Simulation summary

Q: What does r2SCAN give for rock-salt LaSe in No. 225?
A: The conventional cell volume is 227.3 Å³ and the number of formula units Z is 4.

Task: estimate the MACE-MPA-0 (machine-learned potential) result for tetragonal Ga4Al3As6Bi in No. 119.
Answer: unit-cell volume 693.4 Å³, number of formula units Z 2 and volume per atom 24.77 Å³

Task: estimate the r²SCAN+rVV10 result for hexagonal BiZnK in No. 187.
Answer: conventional cell volume 99.18 Å³ and number of atoms in the cell 3

Q: What does r2SCAN give for cubic Fe2Mn3 in No. 213?
A: The volume of the conventional unit cell is 262.6 Å³ and the number of formula units Z is 4.

Task: estimate the PET-OMat-S (machine-learned potential) result for FePdPt3 in P-1.
Answer: volume of the conventional unit cell (10 atoms) 149.8 Å³

Task: estimate the PBE result for tetragonal BiCo2Tm5 in No. 140.
Answer: unit cell volume (Z = 4) 773.8 Å³ and volume per atom 24.18 Å³

Q: What does r²SCAN+rVV10 give for orthorhombic W2Ti13O32 in No. 69?
A: The cell volume is 2000 Å³, the number of atoms in the cell is 188 and the volume per atom is 10.64 Å³.

Q: What does PBEsol give for CdHg3S3Te in P3m1?
A: The volume of the conventional unit cell (8 atoms) is 219.7 Å³ and the volume per atom is 27.47 Å³.

Task: estimate the r²SCAN+rVV10 result for triclinic V2AgO6 in No. 2.
Answer: unit cell volume (Z = 1) 102.6 Å³

Task: estimate the r2SCAN result for CuAu8In2 in C2/m.
Answer: volume of the unit cell (Z = 2) 391.6 Å³ and volume per atom 17.80 Å³

Q: What does PBEsol give for trigonal B4NP2As in No. 156?
A: The conventional cell volume is 85.58 Å³, the number of formula units Z is 1 and the volume per atom is 10.70 Å³.

Q: What does PBE give for rhombohedral SiGe in No. 166?
A: The unit cell volume (hexagonal axes) is 265.1 Å³ and the number of formula units Z is 6.

Q: What does r2SCAN give for trigonal PtLi2 in No. 164?
A: The unit cell volume is 40.05 Å³ and the number of atoms in the cell is 3.

Task: estimate the HSE06 result for HfAlIr2 in Fm-3m.
Answer: unit cell volume 249.3 Å³ and number of formula units Z 4

Q: What does PET-OMat-S+D3(BJ) (machine-learned potential) give for tetragonal ordered CdS0.5Te0.5 in No. 115?
A: The unit cell volume (4 atoms) is 118.9 Å³.

Q: What does r²SCAN+rVV10 give for monoclinic PtZr2Sb4 in No. 12?
A: The unit cell volume (14 atoms) is 326.6 Å³.

Q: What does r2SCAN give for Co3SeS5 in P21?
A: The unit cell volume is 264.4 Å³, the number of atoms in the cell is 18 and the volume per atom is 14.69 Å³.

Q: What does r2SCAN give for RbTaF6 in R-3?
A: The cell volume (hexagonal axes) is 388.8 Å³ and the number of formula units Z is 3.

Q: What does r2SCAN give for KCuFeF6 in Cc?
A: The volume of the unit cell is 550.1 Å³ and the number of formula units Z is 4.

Q: What does r2SCAN give for tetragonal IrFe2 in No. 123?
A: The volume of the unit cell is 77.94 Å³, the number of atoms in the cell is 6 and the volume per atom is 12.99 Å³.

Q: What does r2SCAN give for tetragonal ZnAu2SiTe4 in No. 121?
A: The volume of the unit cell is 470.3 Å³ and the number of atoms in the cell is 16.

Q: What does mBEEF give for Rb2HgSe in Fm-3m?
A: The conventional cell volume (Z = 4) is 596.7 Å³ and the volume per atom is 37.29 Å³.

Q: What does PBEsol give for NbAu2 in Cmmm?
A: The unit cell volume (Z = 2) is 100.9 Å³.

Task: estimate the r2SCAN result for orthorhombic RuW2MoCN in No. 44.
Answer: unit cell volume (Z = 2) 144.1 Å³